First-principles data

At the DFT (LDA) level, Ga<sub>6</sub>InP<sub>7</sub> [R3m, #160] (biaxially strained by -2% in the (0001) plane) shows a calculated smallest direct gap of 1.213 eV.

According to DFT-r2SCAN, Ba<sub>2</sub>O<sub>7</sub>Sb<sub>2</sub> [C2/m, #12] (lattice parameters set to Ba<sub>2</sub>As<sub>2</sub>O<sub>7</sub> values) has a calculated smallest direct gap of 3.127 eV.

According to MGGAC, rhombohedral perovskite potassium niobate (biaxially strained by -1% in the (11-20) plane) has a calculated smallest direct gap of 3.689 eV.

According to DFT-HSE06, Cd<sub>2</sub>Hg<sub>2</sub>Se<sub>5</sub>Zn [I-4m2, #119] (+2% [001] uniaxial strain, lateral dimensions fixed) has a calculated smallest direct gap of 0.713 eV, a strain-induced change in total energy of 2.062 meV per atom and a uniaxial stress (+ tensile, − compressive) of 1.331 GPa.